Simulation summary

La3AuSnS7 (P63), electrons; HSE06 + spin-orbit coupling; absolute Seebeck coefficient S(T = 600 K) at doping level N = 1e+18 cm⁻³ -638 μV K⁻¹; absolute Seebeck coefficient S(T = 600 K) at doping level N = 1e+19 cm⁻³ -441 μV K⁻¹; absolute Seebeck coefficient S(T = 600 K) at doping level N = 1e+20 cm⁻³ -249 μV K⁻¹; absolute Seebeck coefficient S(T = 600 K) at doping level N = 1e+21 cm⁻³ -83 μV K⁻¹
SnYF₇ (P2₁/c), electrons; HSE06 + spin-orbit coupling; absolute Seebeck coefficient S(T = 600 K) at doping level N = 1e+18 cm⁻³ -552 μV K⁻¹; absolute Seebeck coefficient S(T = 600 K) at doping level N = 1e+19 cm⁻³ -355 μV K⁻¹; absolute Seebeck coefficient S(T = 600 K) at doping level N = 1e+20 cm⁻³ -172 μV K⁻¹
Ta₃SBr₇ (Cm), electrons; HSE06 + spin-orbit coupling; absolute Seebeck coefficient S(T = 600 K) at doping level N = 1e+18 cm⁻³ -739 μV K⁻¹; absolute Seebeck coefficient S(T = 600 K) at doping level N = 1e+19 cm⁻³ -540 μV K⁻¹; absolute Seebeck coefficient S(T = 600 K) at doping level N = 1e+20 cm⁻³ -343 μV K⁻¹; absolute Seebeck coefficient S(T = 600 K) at doping level N = 1e+21 cm⁻³ -146 μV K⁻¹
Cu₂C₃S₃ (P1̄), holes; r2SCAN + spin-orbit coupling (remark: The undoped crystal's own electrons and holes change the coefficient by 10 μV/K or more up to 10²¹ per cm³ at 300 K, up to 10²¹ at 600 K and up to 10²¹ at 900 K, and the second set's often at heavier doping and lower temperature too. Those values, of which some even have their sign reversed, hang on the overlap, and on giving electrons and holes the same relaxation time. r2SCAN can close a real gap. HSE06 gives these bands no gap); absolute Seebeck coefficient S(T = 600 K) at doping level N = 1e+18 cm⁻³ -34 μV K⁻¹; absolute Seebeck coefficient S(T = 600 K) at doping level N = 1e+19 cm⁻³ -34 μV K⁻¹; absolute Seebeck coefficient S(T = 600 K) at doping level N = 1e+20 cm⁻³ -33 μV K⁻¹; absolute Seebeck coefficient S(T = 600 K) at doping level N = 1e+21 cm⁻³ -17 μV K⁻¹
antiperovskite Li3OBr (Pm-3m), electrons; HSE06 + spin-orbit coupling; absolute Seebeck coefficient S(T = 600 K) at doping level N = 1e+18 cm⁻³ -588 μV K⁻¹; absolute Seebeck coefficient S(T = 600 K) at doping level N = 1e+19 cm⁻³ -391 μV K⁻¹; absolute Seebeck coefficient S(T = 600 K) at doping level N = 1e+20 cm⁻³ -203 μV K⁻¹; absolute Seebeck coefficient S(T = 600 K) at doping level N = 1e+21 cm⁻³ -72 μV K⁻¹
Ru₃Ti₂As₂ (R3m), holes; HSE06 + spin-orbit coupling; absolute Seebeck coefficient S(T = 600 K) at doping level N = 1e+18 cm⁻³ 567 μV K⁻¹; absolute Seebeck coefficient S(T = 600 K) at doping level N = 1e+19 cm⁻³ 373 μV K⁻¹; absolute Seebeck coefficient S(T = 600 K) at doping level N = 1e+20 cm⁻³ 199 μV K⁻¹; absolute Seebeck coefficient S(T = 600 K) at doping level N = 1e+21 cm⁻³ 72 μV K⁻¹
Ba3SrTi4O12 (I4mm), holes; HSE06 + spin-orbit coupling; absolute Seebeck coefficient S(T = 600 K) at doping level N = 1e+18 cm⁻³ 711 μV K⁻¹; absolute Seebeck coefficient S(T = 600 K) at doping level N = 1e+19 cm⁻³ 513 μV K⁻¹; absolute Seebeck coefficient S(T = 600 K) at doping level N = 1e+20 cm⁻³ 316 μV K⁻¹; absolute Seebeck coefficient S(T = 600 K) at doping level N = 1e+21 cm⁻³ 131 μV K⁻¹
Sr3Be2O5 (P21/c), electrons; HSE06 + spin-orbit coupling; absolute Seebeck coefficient S(T = 600 K) at doping level N = 1e+18 cm⁻³ -478 μV K⁻¹; absolute Seebeck coefficient S(T = 600 K) at doping level N = 1e+19 cm⁻³ -283 μV K⁻¹; absolute Seebeck coefficient S(T = 600 K) at doping level N = 1e+20 cm⁻³ -114 μV K⁻¹
MgSrBaAsP (Cmc2₁), electrons; HSE06 + spin-orbit coupling; absolute Seebeck coefficient S(T = 600 K) at doping level N = 1e+18 cm⁻³ -483 μV K⁻¹; absolute Seebeck coefficient S(T = 600 K) at doping level N = 1e+19 cm⁻³ -288 μV K⁻¹; absolute Seebeck coefficient S(T = 600 K) at doping level N = 1e+20 cm⁻³ -119 μV K⁻¹; absolute Seebeck coefficient S(T = 600 K) at doping level N = 1e+21 cm⁻³ -62 μV K⁻¹
VNaO₂F₂ (P2₁), holes; r2SCAN + spin-orbit coupling; absolute Seebeck coefficient S(T = 600 K) at doping level N = 1e+18 cm⁻³ 799 μV K⁻¹; absolute Seebeck coefficient S(T = 600 K) at doping level N = 1e+19 cm⁻³ 600 μV K⁻¹; absolute Seebeck coefficient S(T = 600 K) at doping level N = 1e+20 cm⁻³ 402 μV K⁻¹; absolute Seebeck coefficient S(T = 600 K) at doping level N = 1e+21 cm⁻³ 199 μV K⁻¹
MoZnCa₂O₆ (P2₁/c), electrons; r2SCAN + spin-orbit coupling; absolute Seebeck coefficient S(T = 600 K) at doping level N = 1e+18 cm⁻³ -785 μV K⁻¹; absolute Seebeck coefficient S(T = 600 K) at doping level N = 1e+19 cm⁻³ -587 μV K⁻¹; absolute Seebeck coefficient S(T = 600 K) at doping level N = 1e+20 cm⁻³ -390 μV K⁻¹; absolute Seebeck coefficient S(T = 600 K) at doping level N = 1e+21 cm⁻³ -202 μV K⁻¹
Cu₂MgSnSe₄ (copper magnesium tin selenide) (P4̄2m), electrons; r2SCAN + spin-orbit coupling (remark: The undoped crystal's own electrons and holes change the coefficient by 10 μV/K or more up to 10¹⁹ per cm³ at 300 K, up to 10²⁰ at 600 K and up to 10²⁰ at 900 K, and the second set's often at heavier doping and lower temperature too. Those values, of which some even have their sign reversed, hang on the overlap, and on giving electrons and holes the same relaxation time. r2SCAN can close a real gap. HSE06 gives these bands a gap of 0.40 eV); absolute Seebeck coefficient S(T = 600 K) at doping level N = 1e+18 cm⁻³ -3 μV K⁻¹; absolute Seebeck coefficient S(T = 600 K) at doping level N = 1e+19 cm⁻³ -10 μV K⁻¹; absolute Seebeck coefficient S(T = 600 K) at doping level N = 1e+20 cm⁻³ -59 μV K⁻¹
Zn2SnO4 (Cmmm), electrons; r2SCAN + spin-orbit coupling; absolute Seebeck coefficient S(T = 600 K) at doping level N = 1e+18 cm⁻³ -384 μV K⁻¹; absolute Seebeck coefficient S(T = 600 K) at doping level N = 1e+19 cm⁻³ -196 μV K⁻¹; absolute Seebeck coefficient S(T = 600 K) at doping level N = 1e+20 cm⁻³ -63 μV K⁻¹
Y₂SeS₂ (Immm), electrons; r2SCAN + spin-orbit coupling; absolute Seebeck coefficient S(T = 600 K) at doping level N = 1e+18 cm⁻³ -531 μV K⁻¹; absolute Seebeck coefficient S(T = 600 K) at doping level N = 1e+19 cm⁻³ -336 μV K⁻¹; absolute Seebeck coefficient S(T = 600 K) at doping level N = 1e+20 cm⁻³ -162 μV K⁻¹; absolute Seebeck coefficient S(T = 600 K) at doping level N = 1e+21 cm⁻³ -78 μV K⁻¹
half-Heusler BiIrHf (F4̄3m), electrons; HSE06 + spin-orbit coupling; absolute Seebeck coefficient S(T = 600 K) at doping level N = 1e+18 cm⁻³ -53 μV K⁻¹; absolute Seebeck coefficient S(T = 600 K) at doping level N = 1e+19 cm⁻³ -93 μV K⁻¹; absolute Seebeck coefficient S(T = 600 K) at doping level N = 1e+20 cm⁻³ -55 μV K⁻¹
BaSrTi₂O₆ (BST50) (P4/mmm), electrons; r2SCAN + spin-orbit coupling; absolute Seebeck coefficient S(T = 600 K) at doping level N = 1e+18 cm⁻³ -711 μV K⁻¹; absolute Seebeck coefficient S(T = 600 K) at doping level N = 1e+19 cm⁻³ -513 μV K⁻¹; absolute Seebeck coefficient S(T = 600 K) at doping level N = 1e+20 cm⁻³ -317 μV K⁻¹; absolute Seebeck coefficient S(T = 600 K) at doping level N = 1e+21 cm⁻³ -139 μV K⁻¹
Al₂SrSe₄ (Cccm), electrons; r2SCAN + spin-orbit coupling; absolute Seebeck coefficient S(T = 600 K) at doping level N = 1e+18 cm⁻³ -606 μV K⁻¹; absolute Seebeck coefficient S(T = 600 K) at doping level N = 1e+19 cm⁻³ -411 μV K⁻¹; absolute Seebeck coefficient S(T = 600 K) at doping level N = 1e+20 cm⁻³ -232 μV K⁻¹; absolute Seebeck coefficient S(T = 600 K) at doping level N = 1e+21 cm⁻³ -91 μV K⁻¹
MgSrGe (Pnma), electrons; HSE06 + spin-orbit coupling; absolute Seebeck coefficient S(T = 600 K) at doping level N = 1e+18 cm⁻³ -274 μV K⁻¹; absolute Seebeck coefficient S(T = 600 K) at doping level N = 1e+19 cm⁻³ -345 μV K⁻¹; absolute Seebeck coefficient S(T = 600 K) at doping level N = 1e+20 cm⁻³ -202 μV K⁻¹; absolute Seebeck coefficient S(T = 600 K) at doping level N = 1e+21 cm⁻³ -103 μV K⁻¹